At the HSE06+SOC level, electrons in VRuAs (space group F-43m) shows a highest power factor over relaxation time (with a coefficient of at least 100 microvolt per K, 300 K) of 28 ×10¹⁰ W/(m K² s).
At the HSE06+SOC level, holes in MgCd2Se2S (space group Cmc2_1) shows a highest power factor over relaxation time (300 K) of 6.9 ×10¹⁰ W/(m K² s), a highest power factor over relaxation time (600 K) of 18 ×10¹⁰ W/(m K² s) and a highest power factor over relaxation time (900 K) of 31 ×10¹⁰ W/(m K² s).
According to r2SCAN+SOC, holes in Y2RhSbO7 (space group Imma) has a highest power factor over relaxation time (300 K) of 5.4 ×10¹⁰ W/(m K² s), a highest power factor over relaxation time (600 K) of 13 ×10¹⁰ W/(m K² s) and a highest power factor over relaxation time (900 K) of 16 ×10¹⁰ W/(m K² s).
At the r2SCAN+SOC level, electrons in Li2Sn(OH)6 (space group P21/c) shows a highest power factor over relaxation time (300 K) of 2.9 ×10¹⁰ W/(m K² s), a highest power factor over relaxation time (600 K) of 8.0 ×10¹⁰ W/(m K² s) and a highest power factor over relaxation time (900 K) of 15 ×10¹⁰ W/(m K² s).
At the r2SCAN+SOC level, holes in AgGeNbO5 (space group C2/c) (remark: The holes are so heavy that they may hop rather than move in bands, which the calculation assumes) shows a highest power factor over relaxation time (300 K) of 12 ×10¹⁰ W/(m K² s), a highest power factor over relaxation time (600 K) of 11 ×10¹⁰ W/(m K² s) and a highest power factor over relaxation time (900 K) of 10 ×10¹⁰ W/(m K² s).
According to r2SCAN+SOC, holes in AgC6F5 (space group Cmcm) has a highest power factor over relaxation time (300 K) of 8.0 ×10¹⁰ W/(m K² s), a highest power factor over relaxation time (600 K) of 17 ×10¹⁰ W/(m K² s) and a highest power factor over relaxation time (900 K) of 21 ×10¹⁰ W/(m K² s).
At the HSE06+SOC level, holes in YN (yttrium(III) nitride) (space group P6_3/mmc) shows a highest power factor over relaxation time (with a coefficient of at least 100 microvolt per K, 300 K) of 4.4 ×10¹⁰ W/(m K² s) and a highest power factor over relaxation time (with a coefficient of at least 100 microvolt per K, 600 K) of 17 ×10¹⁰ W/(m K² s).
At the HSE06+SOC level, electrons in LaAg2BiS4 (space group P2/m) shows a highest power factor over relaxation time (with a coefficient of at least 100 microvolt per K, 300 K) of 8.7 ×10¹⁰ W/(m K² s).
At the HSE06+SOC level, holes in KSc2F7 (space group Cmmm) (remark: The holes are so heavy that they may hop rather than move in bands, which the calculation assumes) shows a highest power factor over relaxation time (300 K) of 18 ×10¹⁰ W/(m K² s), a highest power factor over relaxation time (600 K) of 22 ×10¹⁰ W/(m K² s) and a highest power factor over relaxation time (900 K) of 22 ×10¹⁰ W/(m K² s).
According to r2SCAN+SOC, holes in Ca4MgSi2N6 (space group Fddd) has a highest power factor over relaxation time (300 K) of 17 ×10¹⁰ W/(m K² s), a highest power factor over relaxation time (600 K) of 27 ×10¹⁰ W/(m K² s) and a highest power factor over relaxation time (900 K) of 35 ×10¹⁰ W/(m K² s).
At the HSE06+SOC level, holes in MgCdGe2As4 (space group I-4) shows a highest power factor over relaxation time (with a coefficient of at least 100 microvolt per K, 300 K) of 6.8 ×10¹⁰ W/(m K² s) and a highest power factor over relaxation time (with a coefficient of at least 100 microvolt per K, 600 K) of 26 ×10¹⁰ W/(m K² s).
According to r2SCAN+SOC, electrons in YPS (space group Pnma) (remark: The undoped crystal's own electrons and holes change the coefficient by 10 μV/K or more up to 10¹⁸ per cm³ at 600 K and up to 10¹⁹ at 900 K, and the second set's often at heavier doping and lower temperature too. Those values hang on the gap, and on giving electrons and holes the same relaxation time. r2SCAN usually makes a gap too narrow. HSE06 gives these bands a gap of 0.89 eV) has a highest power factor over relaxation time (with a coefficient of at least 100 microvolt per K, 900 K) of 31 ×10¹⁰ W/(m K² s).
According to r2SCAN+SOC, electrons in NaSrAs (space group P-62m) has a highest power factor over relaxation time (300 K) of 3.4 ×10¹⁰ W/(m K² s), a highest power factor over relaxation time (600 K) of 12 ×10¹⁰ W/(m K² s) and a highest power factor over relaxation time (900 K) of 23 ×10¹⁰ W/(m K² s).
At the r2SCAN+SOC level, holes in YIn(PO4)2 (space group I-4m2) shows a highest power factor over relaxation time (300 K) of 11 ×10¹⁰ W/(m K² s), a highest power factor over relaxation time (600 K) of 32 ×10¹⁰ W/(m K² s) and a highest power factor over relaxation time (900 K) of 44 ×10¹⁰ W/(m K² s).
At the r2SCAN+SOC level, holes in ZnGa2Te2S2 (space group P1) shows a highest power factor over relaxation time (300 K) of 9.1 ×10¹⁰ W/(m K² s), a highest power factor over relaxation time (600 K) of 24 ×10¹⁰ W/(m K² s) and a highest power factor over relaxation time (900 K) of 38 ×10¹⁰ W/(m K² s).
According to HSE06+SOC, electrons in ZnInGeAs3 (space group Cm) has a highest power factor over relaxation time (300 K) of 5.1 ×10¹⁰ W/(m K² s), a highest power factor over relaxation time (600 K) of 19 ×10¹⁰ W/(m K² s) and a highest power factor over relaxation time (900 K) of 36 ×10¹⁰ W/(m K² s).
According to r2SCAN+SOC, electrons in SrB2O4 (strontium metaborate) (space group Pbcn) has a highest power factor over relaxation time (300 K) of 3.1 ×10¹⁰ W/(m K² s), a highest power factor over relaxation time (600 K) of 9.0 ×10¹⁰ W/(m K² s) and a highest power factor over relaxation time (900 K) of 15 ×10¹⁰ W/(m K² s).
According to HSE06+SOC, holes in Zn2SeS (space group P-4m2) has a highest power factor over relaxation time (with a coefficient of at least 100 microvolt per K, 300 K) of 8.1 ×10¹⁰ W/(m K² s).
At the r2SCAN+SOC level, electrons in YCuPb (space group P6_3mc) (remark: The undoped crystal's own electrons and holes change the coefficient by 10 μV/K or more up to 10²¹ per cm³ at 300 K, up to 10²¹ at 600 K and up to 10²¹ at 900 K, and the second set's often at heavier doping and lower temperature too. Those values hang on the overlap, and on giving electrons and holes the same relaxation time. r2SCAN can close a real gap. HSE06 gives these bands no gap) shows a highest power factor over relaxation time (300 K) of 2.3 ×10¹⁰ W/(m K² s), a highest power factor over relaxation time (600 K) of 9.1 ×10¹⁰ W/(m K² s) and a highest power factor over relaxation time (900 K) of 17 ×10¹⁰ W/(m K² s).
According to HSE06+SOC, electrons in PtSi3P2 (space group P1) has a highest power factor over relaxation time (with a coefficient of at least 100 microvolt per K, 300 K) of 3.7 ×10¹⁰ W/(m K² s).
At the r2SCAN+SOC level, electrons in ZnAlBS4 (space group I-4) shows a highest power factor over relaxation time (with a coefficient of at least 100 microvolt per K, 300 K) of 9.2 ×10¹⁰ W/(m K² s).
According to HSE06+SOC, electrons in BaS (space group Pm-3m) has a highest power factor over relaxation time (300 K) of 7.2 ×10¹⁰ W/(m K² s), a highest power factor over relaxation time (600 K) of 20 ×10¹⁰ W/(m K² s) and a highest power factor over relaxation time (900 K) of 37 ×10¹⁰ W/(m K² s).
At the HSE06+SOC level, holes in YScF6 (space group Fm-3m) shows a highest power factor over relaxation time (300 K) of 33 ×10¹⁰ W/(m K² s), a highest power factor over relaxation time (600 K) of 42 ×10¹⁰ W/(m K² s) and a highest power factor over relaxation time (900 K) of 44 ×10¹⁰ W/(m K² s).
At the HSE06+SOC level, holes in Ga3AlO6 (space group R-3) shows a highest power factor over relaxation time (300 K) of 23 ×10¹⁰ W/(m K² s).